Calculated properties

When LiHoW2O8 (P2/c) (at 300 K) is calculated with DFT-r2SCAN, the lattice contribution to the thermal conductivity along a within one grain of size 100 nm is 1.9 W m⁻¹ K⁻¹, the lattice thermal conductivity κ$_{L}$ of an individual 100 nm crystallite along the b axis is 0.98 W m⁻¹ K⁻¹ and the grain-interior phonon thermal conductivity parallel to c at 100 nm grain size is 1.4 W m⁻¹ K⁻¹.